DFT results

ordered Ge0.5Sn0.5O2 [P2/c]
functional: DFT-r2SCAN
density: 6.738 g/cm³
mean distance to the nearest neighbour: 1.908 Å
lattice constant a: 4.560 Å
lattice constant b: 5.524 Å
lattice constant c: 5.001 Å
β of the conventional cell: 92.49 °

Sc2Pt2Si3 [Cmcm]
functional: DFT-r2SCAN
states at the Fermi level per eV per atom of its element (Sc 3d): 0.59
states at the Fermi level per eV per atom of its element (Pt 5d): 0.26
states at the Fermi level per eV per atom of its element (Si 3p): 0.21

Pd3HfSc2Ge3 [Amm2], neutral Ge on the Sc site, 36-site supercell
functional: r²SCAN+SOC
density of states within about 0.4 eV of the Fermi level: 0.466 states/eV per atom

BeMgSi2P4 [I-4]
functional: a model fitted to full electron-phonon transport (PBEsol, on bands fitted to HSE06's)
best power factor with electrons, as a mean over directions, by a model fitted to full matrix elements: 18 μW/(cm K²)

PtPdCs4H4 [Cmmm]
functional: PET-MAD-S 1.6 (machine-learned potential)
formation energy: -0.3 eV/atom

PbLiP3O9 [P-1], T/K = 300
functional: DFT-r2SCAN
frequency below which heat is carried (50%): 46 cm-1
frequency below which heat is carried (90%): 500 cm-1

MnNaK2Cl6 [I4/m]
functional: r²SCAN+SOC
magnetic anisotropy constant: 0.26 MJ/m³
magnetic anisotropy energy: 0.41 meV per magnetic atom
spin magnetisation: 0.19 T

Cu2O [Pn-3m]
functional: DFT-r2SCAN
remark: a coarse k-mesh leaves it low
electronic permittivity: 8.2
experiment: electronic permittivity = 6.46

RuTh [Cmcm]
functional: DFT-r2SCAN
absorption of a small sphere in water (400 to 700 nm): 9.8 μm²/μm³
absorption of a small sphere in water (700 to 1350 nm): 3.3 μm²/μm³

ZnInGaO4 [R3m], Na on In's site
functional: DFT-HSE06
remark: further charges may be stable
transition level above valence band (0/-1): 0.71 eV
transition level below conduction band (0/-1): 2.33 eV
transition level above valence band (-1/-2): 0.92 eV
transition level below conduction band (-1/-2): 2.12 eV

monoclinic HfO2 [P21/c], S on O's site next to Y on Hf's site
functional: DFT-HSE06
remark: a level of S_O–Y_Hf may be missing
net spin moment (charge +3): 0 μB
net spin moment (charge +1): 0 μB
net spin moment (charge -1): 0 μB

C6Cl2N2S4 [P21/c], external pressure of 2 GPa
functional: HSE06+D3(BJ)
calculated smallest direct gap: 1.288 eV
hole mass (harmonic mean over directions): 2.810 m_e

Cd2MgSe3 [P3m1]
functional: DFT-r2SCAN
formation energy: -1.0 eV/atom

Al2Ca2O5 [Ima2], In atom occupying a Ca lattice site, sublattice concentration 1/8
functional: DFT-PBEsol
net spin moment of the cell: 0.934 μB
largest spin moment on one atom: 0.226 μB

Mo2Ba3O9 [R-3c], T/K = 300
functional: DFT-r2SCAN
lattice thermal conductivity within one 100 nm grain (a): 1.0 W/(m K)
lattice thermal conductivity within one 100 nm grain (b): 1.0 W/(m K)
lattice thermal conductivity within one 100 nm grain (c): 1.3 W/(m K)

Cu2BaSe2 [Pnma], Se vacancy, Wyckoff 4c, x = 0.34, y = 0.25, z = 0.46, in the chemical potential limit that most favors the defect
functional: r²SCAN with HSE06 band edges
formation energy with Fermi level at valence band top (charge +2): 1.92 eV
formation energy with Fermi level at valence band top (charge +1): 2.70 eV
formation energy with Fermi level at valence band top (charge 0): 2.62 eV
formation energy with Fermi level at valence band top (charge -1): 4.02 eV
formation energy with Fermi level at valence band top (charge -2): 5.68 eV

InSiSe3 [C2/m]
functional: r²SCAN+rVV10
mean Bader charge (In): 0.89 e
mean Bader charge (Si): 2.09 e
mean Bader charge (Se): -0.99 e

MoVO2 [Pc]
functional: r²SCAN+U
bulk modulus: 153 GPa

SnGaCa2N [P21/m]
functional: DFT-HSE06
formation energy: -0.7 eV/atom

indium (101) (I4/mmm) on an IrGe4 (10-11) (P3121) substrate
functional: r²SCAN+rVV10
work of separation: 1.45 J/m²
shortest distance across: 2.82 Å
contact potential: -0.677 eV

Ra2UO10P2 [C2/m]
functional: DFT-r2SCAN
r2SCAN gap without the coupling: 2.49 eV

CuAsF5 [C2/c]
functional: r²SCAN+U+rVV10
energy above hull: 61 meV/atom
density: 4.29 g/cm³

BiHgAsSe [R3m]
functional: rMGGAC
hole mass (harmonic mean over directions): 0.307 m_e

AlCo5Zr2B2 [P4/mbm]
functional: DFT-r2SCAN
field gradient Vzz (Zr): -5.68 ×10²¹ V/m²
field gradient's asymmetry (Zr): 0.77
quadrupole coupling size (Zr): 24.2 MHz
highest NQR line (Zr): 6.64 MHz
field gradient Vzz (Al): 1.04 ×10²¹ V/m²
field gradient's asymmetry (Al): 0.00

GeNb3C3Sn [Amm2]
functional: PET-MAD-S 1.6 (machine-learned potential)
volume: 17 Å³/atom

Pd13Te3 [Fd-3m]
functional: DFT-r2SCAN
remark: without LO-TO splitting
highest zone-center phonon frequency: 200 cm-1

SrLaMnO4 [Cmcm]
functional: r²SCAN+U
remark: has imaginary modes; may be too low, without LO-TO splitting
highest phonon frequency: 661 cm-1

Mo9Si [P-1]
functional: DFT-r2SCAN
volume: 15 Å³/atom

zinc-blende MgSe, (111) in-plane biaxial strain of +2.4%
functional: DFT (LDA)
remark: without LO-TO splitting
highest zone-center phonon frequency: 269 cm-1

ReY3O8 [P21/c]
functional: DFT-r2SCAN
calculated least direct gap with spin-orbit coupling: 2.06 eV

amorphous SiTiGeOx (Si:Ti:Ge = 42:32:26)
functional: r²SCAN+rVV10
remark: a learned potential made the glass; this method failed its lab check; its conductivities tend to be low
Allen-Feldman thermal conductivity (100 K): 0.432 W/(m K)
Allen-Feldman thermal conductivity (150 K): 0.578 W/(m K)
Allen-Feldman thermal conductivity (200 K): 0.674 W/(m K)
Allen-Feldman thermal conductivity (250 K): 0.743 W/(m K)
Allen-Feldman thermal conductivity (400 K): 0.865 W/(m K)
Allen-Feldman thermal conductivity (500 K): 0.909 W/(m K)

MgMnO3 [R-3]
functional: r²SCAN+U and HSE06
highest polar longitudinal frequency: 746 cm-1